Computed values

PBE run on In3P2As (#119) finished: unit cell volume (12 atoms) = 327.4 Å³, volume per atom = 27.28 Å³